Simulation summary

BaNi4P2 in R-3m, No. 166; r2SCAN; imaginary dielectric function ε2 (interband only) at 3 eV 8.9; imaginary dielectric function ε2 (interband only) at 5 eV 5.8
LiMgPd2Al2 in P-3m1, No. 164; r2SCAN; position of the reflectivity dip 480 nm; reflectivity at the dip wavelength 31 %
Rb2InBiCl6 in R3, No. 146; vdW-DF3-opt1 (remark: doubtful: it relaxed to a cell whose proportions differ from the given one's by over 8%); enthalpy of formation -1.55 eV/atom
LaUS2 in P4/nmm, No. 129; r2SCAN; max. atomic moment 2.43 Bohr magnetons; magnetic polarization J 0.35 T; absolute spin polarisation at the Fermi level 3 %; lowest energy among non-FM spin configurations, referenced to FM 7.4 meV per magnetic atom
YIrSi in P4/nmm, No. 129; r2SCAN; lightness in the CIE L*a*b* color space 73; CIELAB a* 3; colour coordinate b* -1; C*ab 3
Ag2MnSnTe4 in I-42m, at 300 K; r2SCAN+rVV10; lattice component of thermal conductivity (κl) 1.0 W/m-K; phonon thermal conductivity of the isotopically pure crystal 1.0 W/m-K; lattice thermal conductivity at a grain size of 100 nm 0.72 W/m-K; lattice thermal diffusivity 0.81 mm²/s; constant-volume volumetric heat capacity ρc_v 1.25 MJ/(m³ K); anharmonic linewidth/frequency (heat-capacity-weighted, %) 5.0
Mg3Hg4Cd8SnS16 in Pm, No. 6; HSEsol; bandgap calculated with spin–orbit coupling (SOC) 0.90 eV; ρ_calc 5.09 g/cm3; energy above the convex hull of competing phases 50 meV atom⁻¹
TbMoB4 in Pbam, No. 55; r2SCAN; mean Bader charge on terbium atoms 1.66 e; mean Bader charge on molybdenum atoms 0.75 e; mean Bader charge on boron atoms -0.60 e
Na5Mg2Tl4 in P2/m, No. 10; r2SCAN; average Bader volume of Na 12.6 Å3; average Bader volume of Mg 10.9 Å3; average Bader volume of Tl 54.9 Å3
Ni4Ge3Si in P21/m, at 600 K; r2SCAN (remark: metallic, and in good metals electrons carry most of the heat; by PBEsol, their part is 69 W/(m K) at 300 K; the lattice part leaves out scattering by electrons, so may be too high); a-axis phonon thermal conductivity κph 3.6 W/m-K; κL along b 3.0 W/m-K; lattice thermal conductivity along [001] 2.9 W/m-K
LaSc2Si4 in Immm, No. 71, (001) biaxial strain, ε = -1%; r2SCAN; mean atomic volume 19.3 A^3/atom
TaNbCSe2, sheet; v2-sregTM (remark: doubtful); density of states within about 0.2 eV of the Fermi energy 0.234 states/eV per atom